Computed values

GaSe₂ in P1; r²SCAN and r²SCAN+rVV10; refractive indices for light polarised (at θ = 42° from z and φ = 33° from x) 2.518; refractive indices for light polarised (at θ = 78° from z and φ = 137° from x) 2.715; refractive indices for light polarised (at θ = 50° from z and φ = −123° from x) 3.463
Ba₄Nb₂WO₁₂ in R3m; r²SCAN; refractive indices for light polarised (across c) 2.187; refractive indices for light polarised (along c) 2.059
CaTi₂O₅ in C2; r²SCAN; refractive indices for light polarised (at θ = 28° from z and φ = 180° from x) 2.143; refractive indices for light polarised (at θ = 62° from z and φ = 0° from x) 2.171; refractive indices for light polarised (along b) 2.309
hexagonal LiIO₃; r²SCAN; refractive indices for light polarised (across c) 1.897; refractive indices for light polarised (along c) 1.766; vs observed: refractive index = 1.883 (hexagonal, in the basal plane), refractive index = 1.74 (hexagonal, single crystal, at 589 nm, along c, 298 K)
BaSr₂MoN₄ in Pmn2₁; r²SCAN; refractive indices for light polarised (along a) 2.259; refractive indices for light polarised (along b) 2.213; refractive indices for light polarised (along c) 2.245
BiTaO₄ in Pnc2; r²SCAN; refractive indices for light polarised (along a) 2.464; refractive indices for light polarised (along b) 2.350; refractive indices for light polarised (along c) 2.202
Sr₂C₃ in Fdd2; r²SCAN; refractive indices for light polarised (along a) 2.731; refractive indices for light polarised (along b) 2.446; refractive indices for light polarised (along c) 2.215
MoP₂O₈ in P2₁2₁2; r²SCAN and r²SCAN+rVV10; refractive indices for light polarised (along a) 1.712; refractive indices for light polarised (along b) 1.771; refractive indices for light polarised (along c) 1.686
MgZnSe₂ in Cm; r²SCAN and r²SCAN+rVV10; refractive indices for light polarised (at θ = 5° from z and φ = 0° from x) 2.262; refractive indices for light polarised (at θ = 85° from z and φ = 180° from x) 2.280; refractive indices for light polarised (along b) 2.295
In2AlN3 in Cmc21; r²SCAN; refractive indices for light polarised (along a) 2.459; refractive indices for light polarised (along b) 2.462; refractive indices for light polarised (along c) 2.480
La(HCO₂)₃ in R3m; r²SCAN; refractive indices for light polarised (across c) 1.711; refractive indices for light polarised (along c) 1.693
chalcopyrite GaAlAs₂ in I4̄2d; r²SCAN; refractive indices for light polarised (across c) 3.107; refractive indices for light polarised (along c) 3.106